Calculated properties

1. hexagonal AgS (#194): r2SCAN cell volume V 265.3 Å³, number of formula units Z 6, volume per atom 22.11 Å³
2. YThB2N2 (C2/m): r2SCAN cell volume V (Z = 4) 304.3 Å³
3. tetragonal Ti2Ni2InBi (#122): PBEsol cell volume V (Z = 4) 418.9 Å³
4. fluorite-type AuIn2: PET-OMat-S (machine-learned potential) cell volume V 293.6 Å³, number of atoms in the cell 12
5. orthorhombic GaAl6PAs6 (#44): PET-OMat-S+D3(BJ) (machine-learned potential) cell volume V 627.5 Å³, number of formula units Z 2
6. orthorhombic Li(NH3)I (#36): rev-vdW-DF2 cell volume V (24 atoms) 385.9 Å³, volume per atom 16.08 Å³
7. orthorhombic CsSeO2F (#62): r2SCAN cell volume V (Z = 8) 814.8 Å³
8. monoclinic MnRu5Sn6 (#12): HISS cell volume V (Z = 2) 467.6 Å³, volume per atom 19.48 Å³
9. tetragonal Sc5Bi4Te (#87): r2SCAN+rVV10 cell volume V 528.8 Å³, number of atoms in the cell 20
10. cubic Ba2AlSbO6 (#225): r2SCAN cell volume V 506.4 Å³, number of formula units Z 4
11. orthorhombic TiRhPdAg (#47): PET-MAD-S 1.6 (machine-learned potential) cell volume V (Z = 1) 60.47 Å³
12. monoclinic Mg2Si2SbP3 (#5): HSE06 cell volume V 363.7 Å³, number of formula units Z 2
13. orthorhombic ordered BaPdTe0.75Se0.25 (#44): SevenNet-0 (machine-learned potential) cell volume V (24 atoms) 703.6 Å³
14. hexagonal Ga2AlSb3 (#186): r2SCAN cell volume V 348.6 Å³, number of atoms in the cell 12
15. orthorhombic Nb2MoCN2 (#38): r2SCAN cell volume V 136.9 Å³, number of formula units Z 2
16. bcc elemental barium: HSE06+D3 cell volume V 121.2 Å³, number of atoms in the cell 2, volume per atom 60.61 Å³